{"compound": "LiTlMnBr6", "space_group": "P312", "method": "r2SCAN+U+rVV10 shifted to the HSE06 gap", "theoretical offset of the absorption onset above the band gap [eV]": 0.26, "photon energy at which the direct absorption coefficient reaches 10 μm⁻¹ [eV]": 1.81, "absorption coefficient at 589 nm from direct transitions [per μm]": 14, "ideal solar cell efficiency for a 0.5 μm thick absorber with direct absorption only [%]": 24.3}
{"compound": "Y4As3", "space_group": "R-3m", "system": "at 4 GPa", "method": "optPBE-vdW", "average DOS within approximately ±0.2 eV of the Fermi level [states/eV per atom]": 0.395}
{"compound": "Sr6AgSi2", "space_group": "Immm", "method": "r2SCAN", "formation energy [eV per atom]": -0.28}
{"compound": "Eu3NbO6", "space_group": "P21/c", "method": "r2SCAN", "K/G": 2.31, "longitudinal sound velocity v_L [km/s]": 5.41, "shear wave velocity [km/s]": 2.83, "average sound velocity [km/s]": 3.17, "Debye temperature θ_D [K]": 389, "κ_min [W m-1 K-1]": 1.0}
{"compound": "CaMg3SiN4", "space_group": "I41/a", "system": "Al_Si center", "method": "r2SCAN with HSE06 band edges", "remark": "further charges may be stable", "full width at half maximum of the emission band at 300 K for electron capture at charge 0 [eV]": 0.52}
{"compound": "CaBiZnO2(PO4)", "space_group": "Pnma", "method": "r2SCAN", "net spin moment [μB per atom]": 0.00}
{"compound": "Ba2YAlTe5", "space_group": "Cmc21", "method": "r2SCAN+rVV10", "number of electrons in occupied 5p states per Te atom": 4.9, "VBM-referenced center of mass of the occupied Te 5p partial DOS [eV]": -1.73}
{"compound": "LiTiIrSn", "space_group": "F-43m", "method": "r2SCAN", "hole effective mass m_h* harmonically averaged over directions [m_e]": 0.770}
{"compound": "Ti4MnCo3", "space_group": "P4/mmm", "method": "r2SCAN", "shortest Ti–Mn distance [angstrom]": 2.54, "shortest Ti–Co distance [angstrom]": 2.56}
{"compound": "C13H13F3N2O2", "space_group": "P-1", "method": "r2SCAN+rVV10", "number of electrons in occupied 2p states per N atom": 3.5, "VBM-referenced center of mass of the occupied N 2p partial DOS [eV]": -5.80, "number of electrons in occupied 2p states per F atom": 5.1, "VBM-referenced center of mass of the occupied F 2p partial DOS [eV]": -6.51}
{"compound": "spinel MgGa2O4", "space_group": "Fd-3m", "method": "r2SCAN", "dE_g/dP [meV/GPa]": 45.4, "theoretical volumetric deformation potential of the energy gap [eV]": -8.46, "theoretical derivative of the smallest direct gap with respect to ln V [eV]": -8.46, "bulk modulus (K) [GPa]": 186, "observed": "bulk modulus 192 GPa (spinel, single crystal, 298 K, calculated from measured stiffnesses)"}
{"compound": "La2NiCuC", "space_group": "P4/mmm", "method": "HSE06", "lowest zone-center optical phonon frequency (negative if imaginary) [cm-1]": 41.81}
{"compound": "zinc-blende BePo", "space_group": "F-43m", "method": "r2SCAN+rVV10", "incompressibility [GPa]": 52}
{"compound": "Sc7P3", "space_group": "P63mc", "method": "PBEsol", "volume [A^3/atom]": 19.0}
{"compound": "Nb18.5Si11.8O69.7 glass", "method": "r2SCAN+rVV10", "remark": "a learned potential made the glass; the cells have voids", "ρ [g/cc]": 3.35}
{"compound": "RbCu2SnF8", "space_group": "P-1", "method": "r2SCAN+U", "Cu magnetic moment [μ_B]": 0.41}